Calculated properties

PBE run on NiRuCuAl (space group F4̄3m) (remark: another spin order may be lower) finished: magnetic moment = 0.98 μB/formula unit
r2SCAN run on K₂Ag (space group I4/mcm) finished: magnetic moment = 0.00 μB/formula unit
PBEsol run on Ba₂CoB₂O₆ (space group R3̄m) (remark: another spin order may be lower) finished: magnetic moment = 3.00 μB/formula unit
WC run on Sn2CrMoS8 (space group P3m1) (remark: not the ground state) finished: magnetic moment = 2.02 μB/formula unit